First-principles data

## monoclinic SbO₂F [Cc, no. 9], vacancy on the fluorine sublattice, in equilibrium with the host's decomposition products
r2SCAN with HSE06 band edges results
remark: further charges may be stable
E_form at the VBM (q = +1): -0.53 eV
E_form at the VBM (q = -1): 5.64 eV

## rhombohedral NaYIn₂Br₆ [R3, no. 146]
r2SCAN+rVV10 results
EFG tensor eigenvalue V_zz for Na: 0.23 ×10²¹ V/m²
(V_xx − V_yy)/V_zz at the Na site: 0.00
Na quadrupolar coupling constant C_Q (absolute value): 0.575 MHz
max. NQR freq. (Na): 0.287 MHz
EFG tensor eigenvalue V_zz for Y: 0.90 ×10²¹ V/m²
(V_xx − V_yy)/V_zz at the Y site: 0.00

## trigonal Hg₂In₄Pb₃ [P-3m1, no. 164]
r2SCAN results
E_f: 0.0 eV/atom

## monoclinic SrH₄O₂Br₂ [C2/m, no. 12]
HSE06 results
calculated electronic band gap: 5.9 eV

## a-La₂Hf₂O₇, lead at the hafnium position, site-mean value, Fermi energy at the valence band edge, chemical potentials from face-centered cubic lead and hexagonal close-packed hafnium
r2SCAN results
remark: the same calculation in HSE06 failed its lab check; a learned potential made the glass
formation energy in charge state +1: 8.38 eV
formation energy in charge state 0: 8.46 eV
formation energy in charge state -1: 10.43 eV
formation energy in charge state -2: 11.44 eV

## Pmn21 Te2SO7(010) on F-43m HfPdSn(100)
r2SCAN+rVV10 results
work of separation: 0.75 J m-2
shortest film–substrate distance: 2.02 Å
interface dipole potential step ΔV: 1.84 eV

## rhombohedral ordered Hg₀.₂Cd₀.₈S [R3m, no. 160]
r2SCAN and r2SCAN+rVV10 results
highest linear electro-optical (Pockels) coefficient: 7.35 pm/V
largest product of the cubed refractive index and the Pockels coefficient: 115 pm/V
maximum n³r/ε with ε along the applied field: 10.3 pm/V

## monoclinic Na₃CuSnSe₄ [P2₁/c, no. 14]
r2SCAN + SOC results
SOC-induced valence-band spin splitting: 0.00 meV
spin-splitting coefficient α_VB: 0.00 eV Å
conduction band spin-splitting energy: 0.00 meV
conduction-band spin-splitting constant α: 0.00 eV Å

## monoclinic Rb₂Na₂BaF₇ [C2/m, no. 12]
r2SCAN results
E_f: -3.0 eV/atom

## tetragonal Ti₅Fe₄Ni [P4/mmm, no. 123]
r2SCAN results
lightness in the CIE L*a*b* color space: 77
CIELAB a* (+ red, − green): 2
colour coordinate b*: 1
C*_ab: 2

## tetragonal divanadium pentoxide (V₂O₅) [P4/n, no. 85]
HSE06 results
total magnetic moment per atom: 0.0 μ_B/atom

## tetragonal ordered Mg₀.₅Cd₀.₅Te [I-42d, no. 122], fluorine at the tellurium position, at the chemical potential limit most favorable to the defect
r2SCAN+rVV10 with HSE06 band edges results
E_form at the VBM (q = +1): 0.43 eV
E_form at the VBM (q = -1): 3.50 eV
E_form at the VBM (q = -2): 6.49 eV
E_form at the VBM (q = -3): 9.25 eV

## cubic Ga₄BiSb₃ [P-43m, no. 215]
r2SCAN results
E_f: -0.2 eV/atom

## NaH2PO4 [P21/c]
r2SCAN results
hole effective mass at 17° from the a* axis: 12 mₑ
hole mass 17° off the c-axis: 23 mₑ

## tetragonal CuIn₃P₂S₂ [P-4m2, no. 115]
HSE06 results
bulk modulus K: 68 GPa

## rhombohedral NaTl₃In₄I₈ [R-3m, no. 166]
r2SCAN+rVV10 results
shortest Na–I distance: 3.31 Å
shortest In–I distance: 3.42 Å
shortest Tl–I distance: 3.45 Å

## rhombohedral CdInPSe [R3m, no. 160], T = 300 K
r2SCAN+rVV10 results
κ_L,a: 10 W/m-K
b-direction phonon thermal conductivity k_ph: 10 W/m-K
c-axis lattice thermal conductivity: 8.7 W/m-K

## orthorhombic Rb₅PSe₄F₂ [Amm2, no. 38]
r2SCAN+rVV10 results
conduction-band density-of-states effective mass: 1.0 mₑ
effective density of states for electrons at T = 300 K: 2.6e+19 cm⁻³
energy separation to the next conduction band: 1.33 eV
valence-band hole effective mass: 4.8 mₑ
hole DOS mass m_dh: 6.1 mₑ
hole effective density of states (Nv) at 300 K: 3.7e+20 cm⁻³

## tetragonal lanthanum oxide iodide (LaOI) [P4/nmm, no. 129]
r2SCAN + SOC results
SOC-induced valence-band spin splitting: 0.00 meV
spin-splitting coefficient α_VB: 0.00 eV Å
conduction band spin-splitting energy: 0.00 meV
conduction-band spin-splitting constant α: 0.00 eV Å

## apatite-type Sr₅(PO₄)₃Br
r2SCAN results
EFG tensor eigenvalue V_zz for P: 0.71 ×10²¹ V/m²
(V_xx − V_yy)/V_zz at the P site: 0.29
EFG tensor eigenvalue V_zz for Br: 4.36 ×10²¹ V/m²
(V_xx − V_yy)/V_zz at the Br site: 0.00
Br quadrupolar coupling constant C_Q (absolute value): 32.6 MHz
max. NQR freq. (Br): 16.3 MHz

## monoclinic CsNaCuAs [P2₁/m, no. 11]
r2SCAN+rVV10 results
calculated electronic band gap: 0.8 eV

## tetragonal germanium(IV) selenide (GeSe₂) [P4₁2₁2, no. 92]
OFR2 results
volume per atom: 26 Å³ per atom

## orthorhombic MgNb₂O₄ [Pnnm, no. 58]
r2SCAN+U results
E_f: -2.8 eV/atom

## monoclinic Ni₄GaGe₃ [Cm, no. 8]
r2SCAN results
per-atom electron population of the occupied Ge(4s) states: 1.5
occupied Ge 4s band center relative to the Fermi level: -9.21 eV
per-atom electron population of the occupied Ge(4p) states: 2.8
occupied Ge 4p band center relative to the Fermi level: -4.24 eV